Calculations on ZrOsBe in P$\bar{6}$2m with r2SCAN yield a volume of the conventional unit cell of 138.2 Å³, a number of atoms in the cell of 9 and a volume per atom of 15.36 Å³.

With PET-MAD-S 1.6 (machine-learned potential), we obtain for La$_{12}$In$_{3}$Al in P4/mmm a volume of the conventional unit cell (16 atoms) of 520.6 Å³.

Calculations on Cs$_{2}$BaEuI$_{6}$ in P2$_{1}$/c with PBE yield a volume of the conventional unit cell of 1074 Å³, a number of formula units Z of 2 and a volume per atom of 53.70 Å³.

Calculations on BaPbTi$_{2}$O$_{6}$ in P4/mmm with PBEsol yield a volume of the conventional unit cell (Z = 1) of 123.5 Å³ and a volume per atom of 12.35 Å³.

Calculations on Ag3Br4 in I41/amd with r²SCAN+rVV10 yield a volume of the conventional unit cell of 760.8 Å³, a number of formula units Z of 4 and a volume per atom of 27.17 Å³.

Calculations on Sc$_{3}$Rh$_{4}$Cu in P4/mmm with r2SCAN yield a volume of the conventional unit cell of 123.5 Å³ and a number of atoms in the cell of 8.

Calculations on Ga$_{7}$As$_{6}$Sb in R3m with PET-OMat-S (machine-learned potential) yield a volume of the conventional unit cell (hexagonal axes) of 1037 Å³, a number of formula units Z of 3 and a volume per atom of 24.69 Å³.

Calculations on Li$_{2}$TaNbO$_{6}$ in R3 with PBE yield a volume of the conventional unit cell (hexagonal axes, 30 atoms) of 327.3 Å³.

Calculations on Al$_{2}$AsP in P$\bar{4}$m2 with PET-OMat-S+D3(BJ) (machine-learned potential) yield a volume of the conventional unit cell (4 atoms) of 85.83 Å³.

With r²SCAN+D4, we obtain for LiBiO$_{2}$ in P4/nmm a volume of the conventional unit cell (8 atoms) of 110.4 Å³.

Calculations on CaY$_{3}$Se$_{4}$ in I4/mmm with r²SCAN+rVV10 yield a volume of the conventional unit cell (16 atoms) of 383.0 Å³.

Calculations on Hf2Zr3PbSb3 in Cmcm with r²SCAN+rVV10 yield a volume of the conventional unit cell (Z = 4) of 792.0 Å³.

Calculations on Ca2Sc4SiS5 in P2/m with r2SCAN yield a volume of the conventional unit cell (Z = 1) of 237.5 Å³ and a volume per atom of 19.79 Å³.

With HSE06, we obtain for Cd$_{4}$S$_{2}$SeTe in C2 a volume of the conventional unit cell of 915.1 Å³ and a number of formula units Z of 4.

With r2SCAN, we obtain for RbScHf$_{2}$O$_{6}$ in Amm2 a volume of the conventional unit cell of 276.1 Å³ and a number of formula units Z of 2.

With r2SCAN, we obtain for Ba$_{4}$GeBi in C2/c a volume of the conventional unit cell of 1093 Å³ and a number of formula units Z of 4.